Computed values

According to r2SCAN, ScZr3Co4 (space group Pmmm) has a K0 of 127 GPa. According to r²SCAN+rVV10, Cs2Y2PaS6 (space group C2/m) has an E_hull of 0.0 meV/atom, an atomisation energy per atom of 5.35 eV per atom, a ρ of 4.17 g/cm3 and a spin-orbit-corrected formation energy per atom of -2.114 eV per atom. At the r²SCAN+rVV10 level, Cs5Nb2S4Cl9 (space group #71) (at a temperature of 300 K) shows an ω at 50% κph accumulation (100 nm grains) of 26 cm-1 and an ω at 90% κph accumulation (100 nm grains) of 67 cm-1. At the r2SCAN level, hexagonal yttrium disilicide (shear strain of +2.25% between the [1-100] and [11-20] directions) shows a calculated Eg of 0.0 eV. When unstrained YSi2 (phase not stated) is measured, the band gap is 0 eV (metallic, no gap). At the r2SCAN level, SrMgAl4 (space group #191) shows an a of 4.612 Å, a lattice parameter c of 7.312 Å, a ρ of 2.711 g/cm3, a ⟨dNN⟩ of 2.857 Å, a min. Sr–1NN distance of 3.465 Å and a distance from Sr to its farthest first-shell neighbor of 3.656 Å. According to r²SCAN+U, Mn2OF2 (space group #1) has a spacing between the uppermost valence band and the next one of like spin of 0.20 eV and an energy offset to the valence-band maximum of the other spin channel of 0.23 eV. At the sX-LDA level, InGaBP3 (space group P63mc) shows a calculated Eg of 0.2 eV. At the r2SCAN level, the (100) surface of Ti3Cu3O (space group Fd-3m) (ending in 2 Cu over Ti) shows a work function φ of 4.3 eV. According to HSE06, the cubic cesium tribromogermanate(221) surface (space group #221) (outermost layer a half-occupied layer of GeBr2, subsurface CsBr, from the bulk band edges) has a surface ionization energy of 4.3 eV. According to HSE06, Li8Mn4O11 (space group #1) has a largest sphere-integrated Mn moment magnitude of 3.16 μ_B. At the r2SCAN level, LiCoGe (space group #129) shows an electric field gradient Vzz at Li of -0.08 ×10²¹ V/m², a ηQ(Li) of 0.00, an unsigned quadrupole coupling constant (QCC) of Li of 0.077 MHz, a highest pure quadrupole resonance frequency of lithium of 0.038 MHz, an electric field gradient Vzz at Co of 0.68 ×10²¹ V/m² and a ηQ(Co) of 0.00. According to r²SCAN, from the optical spectrum, V2BC (space group Cmcm) has an intraband plasma frequency of 4.22 eV. At the HSE06 level, LaAl2Si2 (space group #69) shows an average volume per atom of 19 Å^3/atom. According to r²SCAN+U, CaV3O6 (space group #14) has a maximum magnetic moment on an individual atom of 1.52 μ_B, a spontaneous magnetization of 0.54 T and a ferromagnetic stabilization energy relative to the lowest competing magnetic order of 4 meV per magnetic atom. At the PBEsol level, LaAuO2 (space group #58) (+1.5% biaxial strain parallel to (010)) shows an average electron effective mass of 0.41 m_e. According to r2SCAN, the Ca5Te3O14(110) surface (space group #64) (outermost layer O, subsurface O and 2 O, from the bulk band edges) has a surface ionization energy of 8.1 eV. According to r2SCAN, EuHAsO4 (space group #13) has a Eu magnetic moment of 6.76 μ_B. At the r2SCAN level, MoCrNi2 (space group #139) shows a Fermi-level DOS projected onto Mo 4d orbitals (per eV per Mo atom) of 0.85, a Fermi-level DOS projected onto Cr 3d orbitals (per eV per Cr atom) of 0.89 and a Fermi-level DOS projected onto Ni 3d orbitals (per eV per Ni atom) of 0.74. At the EAM (force field) level, Co5AlCu (space group #107) (remark: doubtful: it relaxed to a cell whose proportions differ from the given one's by over 8%) shows a K0 of 122 GPa. According to r2SCAN, La2IrSn3 (space group #8) has a K0 of 71 GPa. At the HSE06 + spin-orbit coupling level, free holes in MgMoO4·H2O (space group #2) (remark: The holes are so heavy that they may hop rather than move in bands, which the calculation assumes) shows a Seebeck coefficient α for a doping density of 1e+18/cm³ at 900 K of 877 μV/K, a Seebeck coefficient α for a doping density of 1e+19/cm³ at 900 K of 678 μV/K, a Seebeck coefficient α for a doping density of 1e+20/cm³ at 900 K of 480 μV/K and a Seebeck coefficient α for a doping density of 1e+21/cm³ at 900 K of 281 μV/K. At the r²SCAN+rVV10 level, a-Ge0.44Te0.35Ag0.21 (remark: a learned potential made the glass) shows a specific heat capacity in the harmonic approximation at 500 K of 0.248 kJ/(kg K) and a specific heat capacity in the harmonic approximation at 600 K of 0.249 kJ/(kg K). At the revPBE level, hexagonal Mn3Ge shows an a of 5.191 Å and a lattice parameter c of 4.266 Å. When it is measured, a = 5.36, c = 4.32 Å (hexagonal DO19). At the r²SCAN+SOC level, In5PSb4 (space group R3m) shows an average volume per atom of 33 Å^3/atom.